formula	symmetry	functional	remark	result
Nd2AlNO3	I4mm	MACE-MPA-0 (machine-learned potential)	-	conventional cell volume 173.6 Å³; number of formula units Z 2; volume per atom 12.40 Å³
Fe2CoSi	I-4m2	HSE06	doubtful: this method may have relaxed the cell to another structure than the given one	conventional cell volume (8 atoms) 91.99 Å³
NiRh4Ge2	R-3m	r2SCAN	-	conventional cell volume (hexagonal axes) 296.7 Å³; number of formula units Z 3; volume per atom 14.13 Å³
B11 TiAu	P4/nmm	HSE06	-	conventional cell volume (Z = 2) 66.83 Å³
Rb7Li5Cd3Mn2Fe2S14	Cm	r2SCAN+rVV10	-	conventional cell volume 1540 Å³; number of formula units Z 2
Cu2NBr	P-4m2	SevenNet-l3i5 (machine-learned potential)	-	conventional cell volume (Z = 1) 67.47 Å³
Mo3ZrNb2N6	P3m1	r2SCAN	-	conventional cell volume 127.7 Å³; number of formula units Z 1
HgZn4Se4Te	Imm2	HSE06	-	conventional cell volume 509.5 Å³; number of formula units Z 2